Calculated properties

- PtTiGe [P4_2/mmc]: RPA@r²SCAN energy relative to the F-43m order 335.7 meV/atom
- GaCoRuTa [P4/nmm]: SOGGA (remark: doubtful: it includes the strain energy of another functional's geometry) energy relative to the F-43m order -62.90 meV/atom
- RhThAs [P4/nmm]: SevenNet-l3i5 (machine-learned potential) energy relative to the F-43m order 679.0 meV/atom
- ZnPtHfMg [P4/nmm]: PBEsol (remark: doubtful) energy relative to the F-43m order 36.57 meV/atom